{"compound": "hexagonal chromium(III) nitride (CrN)", "space_group": "#194", "method": "PBEsol", "cell volume (Z = 4) [Å³]": 62.50}
{"compound": "Ni2AgAl3", "space_group": "Cmmm", "method": "PBEsol", "volume of the conventional unit cell [Å³]": 156.8, "number of formula units Z": 2}
{"compound": "monoclinic titanium vanadium oxide (Ti2VO5)", "space_group": "#15", "method": "r2SCAN+U", "unit cell volume [Å³]": 342.4, "number of formula units Z": 4}
{"compound": "W6Se3S", "space_group": "Amm2", "method": "r2SCAN+rVV10", "volume of the unit cell [Å³]": 351.3, "number of atoms in the cell": 20}
{"compound": "orthorhombic lanthanum gallium aluminum silicide (La2GaAl4Si)", "space_group": "#38", "method": "PET-MAD-S 1.6 (machine-learned potential)", "cell volume [Å³]": 346.4, "number of formula units Z": 2}
{"compound": "L12 tantalum trialuminide", "method": "HSE06", "unit cell volume [Å³]": 62.92, "number of atoms in the cell": 4}
{"compound": "W3Ru3AlSi2", "space_group": "P-62m", "method": "PET-OMat-S (machine-learned potential)", "unit cell volume [Å³]": 130.0, "number of atoms in the cell": 9, "volume per atom [Å³]": 14.45}
{"compound": "tetragonal AgIn5 intermetallic", "space_group": "#123", "method": "PBEsol", "conventional cell volume (6 atoms) [Å³]": 142.0}
{"compound": "tetragonal VRe7 intermetallic", "space_group": "#123", "method": "PBEsol", "volume of the unit cell (Z = 1) [Å³]": 115.4}
{"compound": "Al6C3N2", "space_group": "R-3m", "method": "PBE", "volume of the unit cell (hexagonal axes) [Å³]": 376.4, "number of formula units Z": 3}
{"compound": "alpha-magnesium dihydride", "method": "PET-OMat-S (machine-learned potential)", "unit-cell volume [Å³]": 61.31, "number of formula units Z": 2}
{"compound": "tetragonal strontium gallium oxide (Sr3Ga2O6)", "space_group": "#139", "method": "r²SCAN", "volume of the conventional unit cell [Å³]": 301.2, "number of formula units Z": 2}
{"compound": "orthorhombic K3AuSn4 intermetallic", "space_group": "#59", "method": "r²SCAN", "cell volume (Z = 2) [Å³]": 581.4, "volume per atom [Å³]": 36.34}
{"compound": "hcp Re", "space_group": "P63/mmc", "method": "r²SCAN", "unit cell volume (2 atoms) [Å³]": 29.40}
{"compound": "stishovite (silicon(IV) oxide)", "space_group": "#136", "method": "PET-OMat-S+D3(BJ) (machine-learned potential)", "volume of the unit cell (Z = 2) [Å³]": 47.42}
{"compound": "trigonal In2SbP", "space_group": "#156", "method": "WC", "cell volume V [Å³]": 120.8, "number of formula units Z": 1}
{"compound": "tetragonal HfZr4Zn intermetallic", "space_group": "#123", "method": "PBEsol", "unit cell volume [Å³]": 124.4, "number of formula units Z": 1, "volume per atom [Å³]": 20.74}
{"compound": "bromargyrite (silver monobromide)", "method": "r²SCAN", "volume of the conventional unit cell [Å³]": 194.6, "number of formula units Z": 4}
{"compound": "orthorhombic TiNbCN", "space_group": "#51", "method": "OFR2", "conventional cell volume [Å³]": 82.75, "number of atoms in the cell": 8}
{"compound": "tetragonal lanthanum metal (La)", "space_group": "#139", "method": "PET-OMat-S (machine-learned potential)", "cell volume (2 atoms) [Å³]": 74.74}
{"compound": "trigonal magnesium ferrite (MgFe2O4)", "space_group": "#164", "method": "r2SCAN+rVV10", "cell volume (7 atoms) [Å³]": 77.35, "volume per atom [Å³]": 11.05}
{"compound": "Al8P3NAs4", "space_group": "R3m", "method": "PBEsol", "volume of the unit cell (hexagonal axes) [Å³]": 959.6, "number of atoms in the cell": 48}
{"compound": "hexagonal titanium tin arsenide (Ti5Sn3As)", "space_group": "#193", "method": "r²SCAN", "unit cell volume [Å³]": 327.1, "number of atoms in the cell": 18}
{"compound": "tetragonal divanadium pentoxide (V2O5)", "space_group": "#139", "method": "r²SCAN", "unit cell volume (14 atoms) [Å³]": 213.4}
{"compound": "hexagonal tungsten monocarbide", "method": "r²SCAN", "unit cell volume [Å³]": 20.84, "number of atoms in the cell": 2}
{"compound": "cubic uranium trisilicide (USi3)", "space_group": "#221", "method": "rVV10", "cell volume (Z = 1) [Å³]": 66.58}
{"compound": "tetragonal scandium zirconium titanium phosphide (ScZrTi2P2)", "space_group": "#107", "method": "PET-MAD-S 1.6 (machine-learned potential)", "cell volume (Z = 2) [Å³]": 197.2}
{"compound": "Mo2Ni3Si Laves phase", "method": "r²SCAN", "unit-cell volume [Å³]": 144.4, "number of formula units Z": 2}
{"compound": "orthorhombic titanium osmium phosphide (TiOsP)", "space_group": "#46", "method": "PBE", "cell volume V [Å³]": 502.6, "number of formula units Z": 12}
{"compound": "tetragonal nickel gallium selenide (NiGa2Se4)", "space_group": "#121", "method": "SevenNet-0 (machine-learned potential)", "unit cell volume [Å³]": 335.5, "number of formula units Z": 2}
{"compound": "Na5Mg4Au5Sc2Sn4O20", "space_group": "P-1", "method": "r²SCAN", "unit-cell volume (Z = 1) [Å³]": 496.8}
{"compound": "cubic potassium protactinium uranium oxide (K4Pa3UO12)", "space_group": "#229", "method": "r²SCAN", "conventional cell volume (40 atoms) [Å³]": 655.6}